Computed values

Within DFT-r2SCAN, the (11-20) surface of CsCeS2 [R-3m] (4.2 Å film) is found to have a largest spin moment on one atom of 0.980 μB.

Ca3CoO6 [Fm-3m, #225] was studied in PBEsol+SOC, where its largest spin moment on one atom equals 1.345 μB and its largest orbital moment on one atom, in size equals 0.057 μB.

Within DFT-HSE06, Gd3NbO7 [C2221] (+1.5% shear strain between [010] and [100]) is found to have a largest spin moment on one atom of 6.845 μB.

Within DFT-HSE06, FeNi2Se4 [C2/m, #12] (remark: doubtful) is found to have a largest spin moment on one atom of 3.649 μB.

CoSnO3 [R-3, #148] (-3% strain applied along the [0001] axis) was studied in BEEF-vdW, where its largest spin moment on one atom equals 2.611 μB, its energy relative to the unstrained cell equals 5.431 meV/atom and its uniaxial stress, positive in tension equals -4.619 GPa.

CrAl [Fd-3m] was studied in PBEsol+SOC, where its largest spin moment on one atom equals 1.350 μB and its largest orbital moment on one atom, in size equals 0.004 μB.

Within DFT-HSE06, NiLu2S4 [Fd-3m, #227] (remark: not the ground state) is found to have a largest spin moment on one atom of 1.433 μB.

The (010) surface of M-type GdTaO4 [C2/c] (11.0 Å film) was studied in DFT-HSE06, where its largest spin moment on one atom equals 6.934 μB.